Computed values

1. Ti2RhPtGa2 [P-6m2, #187]: LDA D(E) averaged from about 0.2 eV below to about 0.2 eV above E_F 0.521 states/eV per atom
2. Ta2CoIrSn2 [Pm, #6]: r²SCAN stiffness coefficient c44 89.7 GPa, stiffness coefficient c55 89.8 GPa, stiffness coefficient c66 84.1 GPa, stiffness coefficient c15 2.9 GPa, stiffness coefficient c25 -0.2 GPa, stiffness coefficient c35 1.1 GPa
3. P4/mmm FePd(001) on R3m BaTiO3(11-20): r2SCAN+rVV10 smallest cross-interface atomic separation 1.89 Å, interface dipole Δ 0.82 eV
4. KBaAs [F-43m, #216]: WC lowest ω_opt(Γ) (< 0 if imaginary) 106.2 cm^-1